DFT results

PBEsol+DMFT run on MnNaSb in P4/nmm, uniaxially strained by -1.5% along [100], zero transverse strain finished: max. long-lived d moment (PM state) = 4.780 μB, maximum instantaneous local moment of a d shell = 4.803 μB